Calculated properties

| compound | symmetry | functional | reflectance dip wavelength [nm] | reflectivity at the dip [%] |
|---|---|---|---|---|
| Ga5LaNi2 | #71 | DFT-r2SCAN | 410 | 48 |
| BaAgIn2Pb | I4mm | DFT-r2SCAN | 560 | 58 |
| Ru6Ga5Ge | Cmmm | DFT-r2SCAN | 640 | 24 |
| GaNbPd2 | #123 | DFT-r2SCAN | 460 | 43 |
| HfLa2Pt2Sc | #72 | DFT-r2SCAN | 400 | 38 |
| BaSrNi2P2 | P-3m1 | DFT-r2SCAN | 390 | 20 |
| Sc3Pd2Pt | P-3m1 | DFT-r2SCAN | 440 | 18 |
| Al6ScY2 | #191 | DFT-r2SCAN | 540 | 49 |
| AgLaMg6 | #166 | DFT-r2SCAN | 420 | 63 |
| CaIn2Zn9 | #166 | DFT-r2SCAN | 660 | 77 |
| MnFeCoSi | F-43m | DFT-r2SCAN | 410 | 48 |
| GeLa2Ni2P | #187 | DFT-r2SCAN | 670 | 42 |
| AlAuPdTi | #216 | DFT-r2SCAN | 580 | 40 |
| GaIr2Zn2 | #127 | DFT-r2SCAN | 530 | 47 |
| CHf3Sn | #63 | DFT-r2SCAN | 470 | 40 |
| LaNi2SbSn | #129 | DFT-r2SCAN | 420 | 37 |
| MgPt | #221 | DFT-r2SCAN | 570 | 65 |
| HfPdZr | #129 | DFT-r2SCAN | 440 | 54 |
| ScHfNi2 | Fm-3m | DFT-r2SCAN | 650 | 35 |
| AsCHfV | #164 | DFT-r2SCAN | 410 | 39 |
| Sn2TaNbS4 | P-6m2 | DFT-r2SCAN | 490 | 36 |
| LiBa2Cu3Sb4 | P-4m2 | DFT-r2SCAN | 600 | 31 |
| BiO6ScTa | #102 | DFT-r2SCAN | 460 | 14 |
| Cu2MgSi2Sr | #164 | DFT-r2SCAN | 650 | 30 |
| BaCa2Mg3 | #123 | DFT-r2SCAN | 720 | 57 |
| Co3Fe4 | #160 | DFT-r2SCAN | 420 | 50 |
| IrMg2Zn3 | #166 | DFT-r2SCAN | 400 | 48 |
| Ba2In3Pt | #8 | DFT-r2SCAN | 460 | 45 |
| In3Mg2Sn4 | #12 | DFT-r2SCAN | 630 | 74 |
| AsCaPt | #187 | DFT-r2SCAN | 690 | 48 |
| ThRu3Si2 | P6/mmm | DFT-r2SCAN | 470 | 45 |
| Sc4In3Si | Pmm2 | DFT-r2SCAN | 660 | 43 |